DFT results

- B2La5N4O2 in #12: r2SCAN reflectance (450 nm) 17 %, reflectance (550 nm) 12 %, reflectance (633 nm) 20 %, reflectance (650 nm) 23 %
- ordered NiSi0.25Ge0.75 in #6, +1.5% biaxial strain in the (010) plane: LDA (remark: doubtful) energy relative to the unstrained cell 3.516 meV/atom
- La3PtRh8 in #166: r2SCAN energy of formation -0.6 eV/atom
- glassy O75W25, cobalt replacing tungsten, mean over sites: HSE06 (remark: this method missed its lab check; a learned potential made the glass; only 3 of 6 sites gave a value) vertical level above valence band (charge -1 to -2) 3.52 eV, vertical level below conduction band (charge -1 to -2) 0.25 eV, vertical level above valence band (charge -2 to -1) 0.63 eV, vertical level below conduction band (charge -2 to -1) 3.26 eV
- ordered Hf0.5Ti0.5P in #164: r2SCAN interband ε2 (3 eV) 11, interband ε2 (5 eV) 9.4
- HfPt4Sb4Ti2 in #121, p-type conduction: r2SCAN + SOC (remark: The undoped crystal's own electrons and holes change the coefficient by 10 μV/K or more up to 10¹⁹ per cm³ at 900 K, and the second set's often at heavier doping and lower temperature too. Those values hang on the gap, and on giving electrons and holes the same relaxation time. HSE06 gives these bands a gap of 1.36 eV) Seebeck coefficient at 600 K (doping 1e+18 per cm³) 703 μV/K, Seebeck coefficient at 600 K (doping 1e+19 per cm³) 506 μV/K, Seebeck coefficient at 600 K (doping 1e+20 per cm³) 313 μV/K, Seebeck coefficient at 600 K (doping 1e+21 per cm³) 141 μV/K
- CrMoTi2 in #12: r2SCAN volume 16 Å³/atom
- Br2PtTe in #2: r2SCAN+rVV10 elastic constant (C24) 8.3 GPa, elastic constant (C25) 1.9 GPa, elastic constant (C26) -15.2 GPa, elastic constant (C34) -3.4 GPa, elastic constant (C35) -1.1 GPa, elastic constant (C36) -4.1 GPa